{"compound": "BaPdAgGe2", "space_group": "I-4m2", "method": "r2SCAN", "stiffness matrix element C11 [GPa]": 125, "stiffness matrix element C12 [GPa]": 38.2, "stiffness matrix element C13 [GPa]": 59.6, "stiffness matrix element C33 [GPa]": 95.2, "stiffness matrix element C44 [GPa]": 37.8, "stiffness matrix element C66 [GPa]": 25.7}
{"compound": "KAu2Bi4", "space_group": "P42/mnm", "system": "(001) surface", "method": "r2SCAN+rVV10", "WF [eV]": 3.75}
{"compound": "strontium molybdate (101) with a calcium metaantimonate (10-11) overlayer", "method": "r2SCAN+rVV10", "ideal work of separation [J/m2]": 1.21, "minimum interfacial distance [Å]": 2.05, "interface dipole potential [eV]": 1.57}
{"compound": "Au2BiSb2", "space_group": "R-3m", "method": "r2SCAN+rVV10", "calculated electronic band gap E_g with SOC included [eV]": 0.00}
{"compound": "PrMgPt", "space_group": "P-62m", "method": "r2SCAN", "unscreened free-electron (Drude) plasma energy [eV]": 3.39, "minimum unscreened plasma energy over polarizations [eV]": 2.92, "lowest plasmon excitation energy [eV]": 12.22, "Q_LSP (−ε′/ε″) at 633 nm": 0.23, "solar absorptance at zero transmittance [%]": 39, "visible light transmission (VLT) through a 10 nm film [%]": 27}
{"compound": "YZrFeAl3", "space_group": "R3m", "method": "PBEsol+SOC", "electronic DOS in a window of about ±0.2 eV centered on the Fermi energy [states/eV per atom]": 1.005, "largest single-site spin moment (m_max) [Bohr magnetons]": 2.051, "magnitude of the largest atomic orbital magnetic moment [Bohr magnetons]": 0.079}
{"compound": "LaPtIn2", "space_group": "Cmcm", "method": "r2SCAN", "ρλ product along the least favorable axis [×10⁻¹⁶ Ω m²]": 36.9}
{"compound": "RuIn3", "space_group": "P42/mnm", "system": "(111) surface, ending in half a plane of In over In", "method": "r2SCAN", "surface energy per unit area [J/m2]": 1.09}
{"compound": "Cs3AuGe4", "space_group": "Pmmn", "method": "r2SCAN", "average electron effective mass [m₀]": 0.69}
{"compound": "Hf3GeO8", "space_group": "P-43m", "system": "Ge_{i} center", "method": "r2SCAN with HSE06 band edges", "no-phonon line energy for hole trapping by the defect in charge state -1 [eV]": 3.99, "relaxation energy for hole capture in charge state -1 [eV]": 1.30, "PL peak position for radiative hole capture by the -1 charge state [eV]": 2.68, "emission FWHM at 300 K for hole capture in charge state -1 [eV]": 0.68}
{"compound": "Cu4AgBi", "space_group": "F-43m", "method": "r2SCAN", "principal component of the electric field gradient at the copper site [×10²¹ V/m²]": -5.29, "copper electric field gradient (EFG) asymmetry parameter": 0.00, "abs(C_Q) for Cu [MHz]": 28.1, "highest pure quadrupole resonance frequency of copper [MHz]": 14.1, "principal component of the electric field gradient at the silver site [×10²¹ V/m²]": 0.00, "principal component of the electric field gradient at the bismuth site [×10²¹ V/m²]": 0.00}
{"compound": "Na2TlOsBr8", "space_group": "P2/m", "method": "HSE06", "calculated band gap E_g [eV]": 1.02}
{"compound": "CaAg2CuF6", "space_group": "P21/c", "method": "r2SCAN shifted to the HSE06 gap", "static refractive index n(0)": 1.58, "ε_inf": 2.49, "real refractive index (589 nm)": 1.59, "birefringence in the long-wavelength limit": 0.028, "Δn at 589 nm": 0.031, "Abbe number": 59}
{"compound": "GeTe", "space_group": "Pnma", "system": "electrons in the conduction band", "method": "r2SCAN + spin-orbit coupling", "remark": "The undoped crystal's own electrons and holes change the coefficient by 10 μV/K or more up to 10¹⁹ per cm³ at 600 K and up to 10¹⁹ at 900 K, and the second set's often at heavier doping and lower temperature too. Those values hang on the gap, and on giving electrons and holes the same relaxation time. r2SCAN usually makes a gap too narrow. HSE06 gives these bands a gap of 0.48 eV", "maximum power factor per unit relaxation time (PF/τ) for Seebeck magnitudes ≥ 100 μV/K at 600 K [×10¹⁰ W/(m K² s)]": 23, "maximum power factor per unit relaxation time (PF/τ) for Seebeck magnitudes ≥ 100 μV/K at 900 K [×10¹⁰ W/(m K² s)]": 47}
{"compound": "Ta2V3B2", "space_group": "C2/m", "method": "r2SCAN", "colour parameter L*": 77, "CIELAB a*": 1, "CIELAB b* (+ yellow, − blue)": 1, "CIELAB chroma": 1}
{"compound": "KPbVO5", "space_group": "C2/c", "method": "r2SCAN shifted to the HSE06 gap", "static refractive index n(0)": 2.05, "ε_inf": 4.20, "real refractive index (589 nm)": 2.14, "birefringence in the long-wavelength limit": 0.129, "Δn at 589 nm": 0.153, "Abbe number": 14}
{"compound": "CdZn4O5", "space_group": "Immm", "system": "+4.5% uniaxial strain parallel to [010]", "method": "SevenNet-l3i5 (machine-learned potential)", "strain energy [meV atom⁻¹]": 6.574, "uniaxial stress σ (positive in tension) [GPa]": 4.030}
{"compound": "PbMgF6", "space_group": "R-3", "method": "G0W0 with the Bethe-Salpeter equation (from r2SCAN)", "calculated optical band gap (G0W0-BSE) [eV]": 5.30, "lowest zero-momentum exciton energy E_X (G0W0/BSE) [eV]": 5.36, "calculated exciton binding energy E_b accounted for in the optical band gap [eV]": 2.18}
{"compound": "Cu2CdSiS4", "space_group": "Pc", "system": "Vac_{S} center", "method": "the study of a defect in HSE06 (with r2SCAN+rVV10's lattice and size correction)", "donor level below the CBM (HSE06) [eV]": 2.54}
{"compound": "Sr3Pt7Ga2", "space_group": "R-3m", "method": "r2SCAN", "Pt 5d PDOS per atom integrated over occupied states": 9.1, "band center ε_5d − E_F of occupied Pt states [eV]": -3.26, "Ga 4s PDOS per atom integrated over occupied states": 1.3, "band center ε_4s − E_F of occupied Ga states [eV]": -7.27, "Ga 4p PDOS per atom integrated over occupied states": 2.3, "band center ε_4p − E_F of occupied Ga states [eV]": -4.20}
{"compound": "Zr2Co2Ga", "space_group": "Immm", "method": "r2SCAN + spin-orbit coupling", "net spin magnetization [T]": 0.23}
{"compound": "Zr2SeS3", "space_group": "C2/m", "system": "S_{i} center, Δμ at the growth limit of lowest defect ΔH_f", "method": "r2SCAN+rVV10 with HSE06 band edges", "remark": "further charges may be stable", "formation energy (E_F = E_g/2) [eV]": 1.39}
{"compound": "C14H14N4O6", "space_group": "P-1", "method": "r2SCAN+rVV10", "stiffness matrix element C24 [GPa]": 1.6, "stiffness matrix element C25 [GPa]": 6.4, "stiffness matrix element C26 [GPa]": 4.4, "stiffness matrix element C34 [GPa]": -1.2, "stiffness matrix element C35 [GPa]": -0.1, "stiffness matrix element C36 [GPa]": 0.1}
{"compound": "NaAgF6", "space_group": "R-3m", "system": "at 1.5 gigapascals", "method": "PET-OMat-S (machine-learned potential)", "lowest ω_opt(Γ) (< 0 if imaginary) [cm^-1]": -32.46}